{"formula": "triclinic LiFeVP2O8F2", "sg": "P1", "xc": "r²SCAN+U", "Li-site V_zz [×10²¹ V/m²]": -0.084, "quadrupole asymmetry parameter for lithium": 0.33, "magnitude of the Li quadrupole coupling constant [MHz]": 0.082, "highest NQR transition frequency for Li [MHz]": 0.042, "Fe-site V_zz [×10²¹ V/m²]": 7.60, "quadrupole asymmetry parameter for iron": 0.30}
{"formula": "trigonal CsGeSbCl6", "sg": "P312", "xc": "DFT-LDA", "second-order elastic constant C11 [GPa]": 25.28, "second-order elastic constant C12 [GPa]": 22.24, "second-order elastic constant C13 [GPa]": 14.20, "second-order elastic constant C33 [GPa]": 13.84, "second-order elastic constant C44 [GPa]": 8.29}
{"formula": "hexagonal Sn2In3RuSc3", "sg": "P-62m", "xc": "r2SCAN meta-GGA", "absorptive part ε_2 of the interband dielectric function averaged from 800 to 2500 nm": 23}
{"formula": "triclinic TcLi4O4", "sg": "P-1", "xc": "r2SCAN meta-GGA", "effective mass of electrons at an angle of 12° to [1−11] [m₀]": 16, "effective mass of electrons at an angle of 25° to [011] [m₀]": 19, "effective mass of electrons at an angle of 16° to [11−1] [m₀]": 39}